First-principles data

DFT (PBEsol) gives TaNbMo2 (Fm-3m) a lowest zone-center optical phonon frequency (negative if imaginary) of 192.6 cm-1, an e-ph coupling constant of 0.264 and an electron mean free path λ (300 K) of 16.42 nm.